First-principles data

| formula | space group | case | theory | remark | result |
|---|---|---|---|---|---|
| WC-type molybdenum monophosphide | - | - | DFT (PBEsol) | - | density of states within about 0.2 eV of the Fermi energy 0.388 states/eV per atom; ⟨vF⟩ 6.255 10⁵ m/s; direction-averaged ωp 5.564 eV; intraband plasma frequency ωp (E ∥ ab) 5.273 eV; Drude plasma energy ħω_p along the c axis 6.105 eV; ρ0λ averaged over transport directions 11.03 10⁻¹⁶ Ω m² |
| Hf3Nb2Sn3 | P63/mcm | - | r2SCAN meta-GGA | - | Hf 5d partial density of states at the Fermi level per eV per Hf atom 0.89; Nb 4d partial density of states at the Fermi level per eV per Nb atom 1.01; Sn 5s partial density of states at the Fermi level per eV per Sn atom 0.015; Sn 5p partial density of states at the Fermi level per eV per Sn atom 0.067 |
| HfPd2Ag | #139 | on the lattice of HfPd2Cu | LDA (VWN) | - | density of states within about 0.2 eV of the Fermi energy 0.331 states/eV per atom; ⟨vF⟩ 5.942 10⁵ m/s |
| Au(111)/Hf-ended SrHfO3(010) | - | - | r2SCAN+rVV10 | this method failed a lab check: a work of adhesion's change between two substrates | reversible work per unit area to separate the interface into two free surfaces 0.980 J/m2; metal–substrate work of adhesion Wa (not exceeding 2σ_metal) 0.975 J/m2; contact angle 102 deg |
| Sc2Ag3Ga2 | Cmmm | - | r2SCAN meta-GGA | - | Fermi-level density of states 0.52 per eV per atom |
| IrSnP | P21/c | - | r2SCAN meta-GGA | - | average QTAIM atomic volume of Ir 20.2 Å3; average QTAIM atomic volume of Sn 20.0 Å3; average QTAIM atomic volume of P 16.9 Å3 |
| Cu2ZnSiTe2Se2 | #5 | (110) surface plane, terminated by half a layer of Zn, with Te beneath, from the bulk band edges | r2SCAN meta-GGA | - | surface EA 3.8 eV |
| struvite-type NH4NiPO4·6H2O | - | - | r2SCAN+U+rVV10 | - | mass density 2.02 g/cc |
| PbTi3O7 | P21/m | - | r2SCAN meta-GGA | - | electron mass parallel to the b-axis 1.3 m0; electron mass parallel to the a-axis 5.5 m0 |
| Y2Mo2Si2C | #12 | - | r2SCAN meta-GGA | - | ρλ along the worst axis 55.0 ×10⁻¹⁶ Ω m² |
| Ce2PICl | #156 | - | r2SCAN+rVV10 | - | average volume per atom 31 Å^3/atom |
| RbCdCl3 (rubidium cadmium trichloride) | #62 | Rb antisite on the Cd site (Rb_Cd) | r2SCAN+rVV10 with HSE06 band edges | further charges may be stable | unpaired electron number in the q = 0 state 1; unpaired electron number in the q = -1 state 0.00 |
| Cs2LiAl3F12 | #166 | - | r2SCAN meta-GGA | - | Al–F nearest-neighbor distance 1.75 Å; Li–F nearest-neighbor distance 2.06 Å; Cs–F nearest-neighbor distance 3.02 Å |
| InGa4Al3N8 | #6 | - | r2SCAN meta-GGA | - | cell parameter a 5.552 Å; cell parameter along the b axis 3.191 Å; c lattice constant 10.37 Å |
| Ba2PtPuO6 | C2/m | - | r2SCAN+U | - | theoretical width of the forbidden gap in the insulating spin sub-band 2.58 eV |
| Y5Sc4Rh4 | #87 | - | r2SCAN meta-GGA | - | unscreened plasma frequency 1.85 eV; rms Fermi velocity ⟨v_F²⟩^(1/2) 1.76 ×10⁵ m/s; product of resistivity and mean free path 28.0 ×10⁻¹⁶ Ω m²; smallest principal plasma frequency 1.61 eV; maximum plasma frequency 2.26 eV; ρ0λ along the best axis 19.8 ×10⁻¹⁶ Ω m² |